At the r2SCAN meta-GGA level, La3Pt4Ga4 (space group Immm) shows a Re εr at 633 nm wavelength of -2.2 and an imaginary part of the dielectric constant at a wavelength of 633 nm of 16.
According to r2SCAN meta-GGA, MgCrPuO6 (magnesium chromium plutonium oxide) (space group P2_1/c, #14) has an energy separation to the next valence band of the same spin of 0.00 eV.
At the r2SCAN meta-GGA level, SrRhO2 (strontium rhodium oxide) (space group Cmcm, #63) shows a Bader partial charge averaged over Sr sites of 1.61 e, a Bader partial charge averaged over Rh sites of 0.68 e and a Bader partial charge averaged over O sites of -1.15 e.
According to BEEF-vdW, a neutral Sr vacancy (V_{Sr}) in Sr2MgZn4Si3 (strontium magnesium zinc silicide) (space group P-4m2, #115) (simulation box of 30 atoms) has a density of states N(E) averaged over approximately EF ± 0.4 eV of 0.302 states/eV per atom.
According to r2SCAN meta-GGA, wesselsite (SrCuSi4O10) has a √⟨u_c²⟩ of O at 298 K of 0.135 Å and an rms thermal displacement of O atoms normal to the c axis at 298 K of 0.119 Å.
According to HSE06 hybrid DFT, BaSrCd2O2S2 (space group P3m1, #156) has a calculated band-gap energy of 3.04 eV.
According to r2SCAN meta-GGA, the (010) face of löllingite (FeAs2) (spin-unpolarized) has a surface ionization energy of 5.15 eV.
According to r2SCAN meta-GGA, SrBi4Si3O13 (space group P6_3, #173) has a largest squared electromechanical coupling factor for thickness-shear vibration of 2.5 %, a maximum effective transverse piezoelectric coefficient e31,f of 0.54 C/m² and an energy harvesting figure of merit in the optimum orientation of 1.3 GPa.
According to RPA+ on HSE06's orbitals, O migration by the vacancy mechanism in ThO2 (fluorite-type, charge +2) (remark: not checked against measurements) has a migration barrier for a nearest-neighbor hop of 2.80 Å of 0.75 eV.
At the r2SCAN meta-GGA level, Fe2Pd2Au intermetallic (space group C2/m, #12) shows a log-log slope of magnetic moment versus volume of 0.30 and a hydrostatic bulk modulus of 168 GPa.
According to r²SCAN+SOC, CeCrZrO6 (cerium chromium zirconium oxide) (space group P4_2nm, #102) has a m_orb(Ce) for M ∥ c of -0.014 μ_B, a m_orb(Cr) for M ∥ c of -0.034 μ_B, a m_orb(Ce) for M ∥ a of -0.018 μ_B and a m_orb(Cr) for M ∥ a of -0.036 μ_B.
At the r²SCAN+U level, Ac4MgCr3O12 (actinium magnesium chromium oxide) (space group P-1, #2) shows an E_VBM − E_VBM(opposite spin) of 0.10 eV and an opposite-spin conduction band edge above the CBM of 1.50 eV.
At the r2SCAN meta-GGA level, Au3GaBi2 intermetallic (space group Imm2, #44) shows an ε″ (interband, 3 eV) of 12 and an ε″ (interband, 5 eV) of 4.8.
According to r2SCAN meta-GGA, CaYAl3O7 (calcium yttrium aluminum oxide) (space group Cmm2, #35) has a max. EO coefficient rij of 0.61 pm/V, a largest EO figure of merit n³r of 3.33 pm/V and a maximum n³r/ε with ε along the applied field of 0.33 pm/V.
At the HSE06 hybrid DFT level, Y3BiRu4O14 (space group R-3m) shows an optical permittivity ε_opt of 7.00, an index of refraction of 2.65, a refractive index anisotropy (Δn) of 0.158, a normal-incidence reflectance below the band gap of 0.204 and an electronic dipole polarizability of 42.2 Å³ per formula unit.
At the r²SCAN with HSE06 band edges level, Mg-site Pr (Pr_{Mg}) in MgS (magnesium sulfide) (space group F-43m, #216) (defect formation energy minimized over growth conditions) (remark: further charges may be stable) shows a defect formation energy E^f for a mid-gap Fermi level of 0.62 eV.
At the r2SCAN meta-GGA level, Mo-site W (W_{Mo}) in TiMoAlN (titanium molybdenum aluminum nitride) (space group P6_3mc, #186) (on 1 of 8 sublattice sites) shows a substitution energy E_sub of 0.41 eV.
At the optB88-vdW level, Ag2AuTlTiTe4 (space group P-42m) (remark: without LO-TO splitting) shows a highest optical phonon frequency at Γ of 251 1/cm.
At the HSE06 hybrid DFT level, Ga4SnO7 (gallium tin oxide) (space group Pmn2_1, #31) shows a V/N of 14.9 A^3/atom.
According to r2SCAN meta-GGA, La3AlO (space group Pm-3m) (+3.38% shear strain between [110] and [001]) has a lowest optical phonon frequency at Γ (imaginary shown as negative) of 88.56 1/cm.
At the SevenNet-0 (machine-learned potential) level, Nb-site Pt (Pt_{Nb}) in rock-salt NbC (on 1 of 27 sublattice sites) shows a substitution energy E_sub of 3.97 eV.
At the r²SCAN+U level, Ba2FeCrO5 (space group Pmc21) shows a formation enthalpy of -2.54 eV atom⁻¹.
According to HSE06 hybrid DFT, Na3TbAc2S6 (space group C2/m) (remark: 4f levels left out) has a calculated band-gap energy of 3.41 eV.
At the r²SCAN+rVV10 level, Sc5Te6 (scandium telluride) (space group P-3m1, #164) shows a B0 of 56 GPa.